Calculated properties

At the r²SCAN level, a dilute Al solute in Ca2RuO4 in P21/c (remark: it replaces Ru) shows a solution energy at the solubility limit of -0.19 eV and a ΔV of -7.0 Å³ per solute atom.

According to r²SCAN, a dilute Si solute in V2AlC MAX phase in P63/mmc (remark: it replaces Al) has a solution energy at the solubility limit of 0.31 eV and a ΔV of -3.3 Å³ per solute atom.

According to r²SCAN, a dilute solid solution of copper in Mo2C in Pbcn (remark: it replaces Mo) has a solution energy at the solubility limit of 1.55 eV and a ΔV of -1.9 Å³ per solute atom.

According to r²SCAN, a dilute solid solution of vanadium in SrCo2Ge2 in I4/mmm (remark: it replaces Co) has a solution energy at the solubility limit of 1.01 eV, a ΔV of 5.6 Å³ per solute atom and a μ_solute of 1.8 μB.

According to r²SCAN, a dilute solid solution of molybdenum in C54 TiSi2 in Fddd (remark: it replaces Ti) has a solution energy at the solubility limit of -0.04 eV and a ΔV of -2.9 Å³ per solute atom.

According to r2SCAN+rVV10, a dilute solid solution of aluminum in CaAuBi in F-43m (remark: it replaces Bi) has a solution energy at the solubility limit of 0.41 eV and a ΔV of -7.7 Å³ per solute atom.

According to r²SCAN, dilute substitutional B on the Ge site in Hf3Ge2 in P4/mbm has a solution energy at the solubility limit of 1.43 eV and a ΔV of -9.3 Å³ per solute atom.

According to r²SCAN, a dilute solid solution of gallium in hexagonal TaSi2 (remark: it replaces Si) has a solution energy at the solubility limit of 0.08 eV and a ΔV of 2.7 Å³ per solute atom.